First-principles data

With AM05, we obtain for RuMoWTa (F-43m, cubic) a cell volume V (Z = 4) of 246.6 Å³ and a volume per atom of 15.41 Å³.
With r2SCAN, we obtain for Ga2MoTi5H2 (P4/mmm, tetragonal) a conventional cell volume (Z = 1) of 130.2 Å³ and a volume per atom of 13.02 Å³.
With r2SCAN, we obtain for HfGe2 (Fddd) a unit-cell volume (Z = 8) of 421.9 Å³.
With optB88-vdW, we obtain for In5CdLa (P4/mmm, tetragonal) a conventional cell volume of 198.8 Å³ and a number of atoms in the cell of 7.
With PET-OMat-S (machine-learned potential), we obtain for MnNi2 (C2/m) a unit cell volume (Z = 4) of 138.9 Å³.
With PBE, we obtain for CrTiC2 (R-3m, rhombohedral) a volume of the unit cell (hexagonal axes, 12 atoms) of 110.5 Å³.
With r²SCAN+rVV10, we obtain for AgRbCl2 (R-3m, rhombohedral) a unit-cell volume (hexagonal axes, 12 atoms) of 480.1 Å³.
With PBE+D3(BJ), we obtain for ScSbTe3 (R3m, rhombohedral) a cell volume V (hexagonal axes, Z = 3) of 447.3 Å³.
Calculations on OsMoB2 (Imm2, orthorhombic) with PBEsol yield a conventional cell volume (8 atoms) of 84.40 Å³ and a volume per atom of 10.55 Å³.
Calculations on Na3CoO4 (Fmm2) with r²SCAN+U yield a unit cell volume (Z = 4) of 404.2 Å³.
Calculations on Al2SbAs (Cmmm, orthorhombic) with PET-OMAD-S (machine-learned potential) yield a unit-cell volume of 434.7 Å³ and a number of atoms in the cell of 16.
Calculations on L12 Ni3Cr with HSEsol yield a conventional cell volume (Z = 1) of 45.17 Å³.
Calculations on Ni9CoFe2 (P4/mmm, tetragonal) with EAM (force field) yield a volume of the unit cell (12 atoms) of 132.5 Å³.
Calculations on B2NP (P-6m2, hexagonal) with r²SCAN+rVV10 yield a volume of the unit cell (4 atoms) of 49.52 Å³ and a volume per atom of 12.38 Å³.
Calculations on TiBiFe2O6 (R3) with PBE yield a conventional cell volume (hexagonal axes, 30 atoms) of 356.1 Å³.
With GAM, we obtain for Zn2Be2MgS5 (R3m, rhombohedral) a volume of the unit cell (hexagonal axes) of 562.7 Å³ and a number of formula units Z of 3.
With r2SCAN, we obtain for ilmenite-type MnGeO3 a conventional cell volume (hexagonal axes) of 312.1 Å³ and a number of atoms in the cell of 30.
Calculations on hexagonal close-packed Ru with EAM (force field) yield a volume of the unit cell of 27.16 Å³, a number of atoms in the cell of 2 and a volume per atom of 13.58 Å³.
Calculations on K4VC6N6 (P21/c, monoclinic) with r2SCAN yield a cell volume V (Z = 4) of 1309 Å³.
With r2SCAN, we obtain for AgYSi (P-62m, hexagonal) a volume of the conventional unit cell (9 atoms) of 179.9 Å³.
Calculations on Na5InS4 (P21/m) with MACE-MPA-0 (machine-learned potential) yield a volume of the conventional unit cell of 483.6 Å³ and a number of formula units Z of 2.
With PET-OMat-S (machine-learned potential), we obtain for Mg (I4/mmm, tetragonal) a unit cell volume (2 atoms) of 45.41 Å³.
Calculations on AuBa2P (R-3m, rhombohedral) with PBEsol yield a volume of the conventional unit cell (hexagonal axes) of 416.6 Å³ and a number of atoms in the cell of 12.
Calculations on Ca2CdZnSe4 (Amm2) with PET-MAD-S 1.6 (machine-learned potential) yield a cell volume (16 atoms) of 483.9 Å³.